Calculated properties

Calculations on Ag4SnTe5 in I4/m with r²SCAN+rVV10 yield a barycentre of the filled part of the Te 5s band referenced to the Fermi energy of -11.35 eV, a Te 5p electron count per atom (filled states) of 4.5 and a barycentre of the filled part of the Te 5p band referenced to the Fermi energy of -2.87 eV.

Calculations on the point defect V_{N} in monoclinic C4H6N8S2 in #14 (4e site (0.07, 0.72, 0.49), in equilibrium with the decomposition products of the host) with r²SCAN+rVV10 with HSE06 band edges (remark: further charges may be stable) yield a formation energy in the +1 charge state with the Fermi level at the valence band maximum of 1.54 eV, a formation energy in the 0 charge state with the Fermi level at the valence band maximum of 0.79 eV and a formation energy in the -1 charge state with the Fermi level at the valence band maximum of 4.71 eV.

Calculations on orthorhombic Zr3CuO in #63 with r2SCAN yield a r2SCAN electron-phonon resistivity at 300 K in the lowest-resistivity direction, including any SOC correction of 50.37 micro-ohm cm.

With r²SCAN+U, we obtain for triclinic AuV2O6 in #2 a Curie-Weiss temperature θCW of -94 K.

With r²SCAN+rVV10, we obtain for amorphous (In2O3)0.307(SnO2)0.392(ZrO2)0.301 (remark: a learned potential made the glass) a specific mass of 6.53 g/cm³.

Calculations on cubic IrAu7 in #225 with r2SCAN yield an atomic volume of 17 Å³ per atom.

Calculations on orthorhombic BaSrCa2O4 in #65 with PBEsol yield a transverse sound velocity vt of the polycrystalline aggregate of 3.444 km/s and a Debye temperature (elastic) of 448.6 K.

With r2SCAN, we obtain for Ca2PdPt3Zn4 in P-4m2 a worst-axis ρ0λ of 24.0 ×10⁻¹⁶ Ω m².

With r²SCAN+U, we obtain for melilite-type Sr2MnSi2O7 a thermal pressure coefficient along the a axis at 300 K of 2.5 MPa/K, a b-axis thermal pressure coefficient at 300 K of 2.5 MPa/K and a c-axis thermal pressure coefficient at 300 K of 2.6 MPa/K.

Calculations on the rhombohedral Pt4CdGa4Si3 (0001) surface in #160 with r2SCAN yield a surface formation energy of 0.9 J m-2.

With PET-OMAD-S (machine-learned potential), we obtain for Pb5Si7 in P3m1 (remark: doubtful: it relaxed to a cell whose proportions differ from the given one's by over 8%) an atomic volume of 27 Å³ per atom.

Calculations on trigonal ZnIn2GeO6 in #164 with BEEF-vdW yield a ΔHf of -1.3 eV atom⁻¹.

Calculations on ZnB2O4 in C2/c with PBEsol yield a softest optical mode frequency at q = 0 (negative if unstable) of 127.8 1/cm.

Calculations on BaSrTeSe in R3m (at 600 K) with r²SCAN+rVV10 yield a lattice thermal conductivity of 2.4 W m-1 K-1, an isotope-pure lattice thermal conductivity (LTC) of 2.4 W m-1 K-1, a κph with boundary scattering for 100 nm grains of 1.9 W m-1 K-1, a phononic thermal diffusivity of 2.1 mm²/s, a CV per unit volume of 1.13 MJ/(m³ K) and a heat-capacity-weighted mean anharmonic linewidth relative to frequency (%) of 2.6.

Calculations on In3Al2P2Sb3 in R3m with GAM yield a stiffness matrix element C44 of 24.65 GPa, a Hill-averaged Poisson ratio of 0.243, an empirical Vickers hardness estimate of 4.113 GPa, a speed of sound (longitudinal, polycrystalline) of 4.217 km/s, a transverse sound velocity vt of the polycrystalline aggregate of 2.457 km/s and a Debye temperature (elastic) of 260.1 K.

With an optimally tuned hybrid (PBE-based, with a spin-orbit correction), we obtain for rhombohedral SrAl2Sb2O7 in #155 a theoretical Eg^dir − Eg (optimally tuned hybrid) of 0.37 eV.

With r²SCAN+U+rVV10, we obtain for monoclinic KCoScBr6 in #5 an unsigned quadrupole coupling constant (QCC) of Co of 77.9 MHz, a highest ν_NQR(Co) of 16.6 MHz, a scandium electric field gradient (Vzz) of 0.045 ×10²¹ V/m², a ηQ(Sc) of 0.84, an unsigned quadrupole coupling constant (QCC) of Sc of 0.241 MHz and a highest ν_NQR(Sc) of 0.048 MHz.

Calculations on K3InNp2O9 in P-3m1 with r²SCAN+U yield an atomic volume of 15 Å³ per atom.

With r²SCAN+rVV10, corrected for spin-orbit coupling, we obtain for Cs2HgCl4 in Pnma a ΔHf of -1.7 eV atom⁻¹.

With r2SCAN, we obtain for the orthorhombic Mn6Pd7Ge5 (100) surface in #44 a surface formation energy of 1.3 J m-2.

Calculations on monoclinic PbCdSn2Te4 in #10 (ε = -2.4% along [001], all other strain components zero) with HSE06 yield a theoretical Eg of 0.0 eV.

With r2SCAN, we obtain for monoclinic K3YAc2O6 in #12 an electron mass 13° off the [101] direction of 0.45 m_e, a conduction-band effective mass along b of 0.47 m_e and an electron mass 12° off the [10−1] direction of 0.48 m_e.

Calculations on monoclinic La3GaC in #12 with r2SCAN yield a saturation magnetization of 0.044 T and a spin polarization P at the Fermi energy of 6 %.

Calculations on orthorhombic Mo3CuAl2 in #38 with PBEsol yield a density of electronic states g(E) within roughly 0.2 eV on either side of the Fermi level of 0.769 states/eV per atom, a shear modulus (VRH average) of 70.62 GPa, a Hill-averaged Young's modulus of 188.5 GPa, a Drude plasma energy ħω_p averaged over directions of 3.538 eV, a direction-averaged ρλ of 12.81 10⁻¹⁶ Ω m² and a Hill-averaged Poisson ratio of 0.335.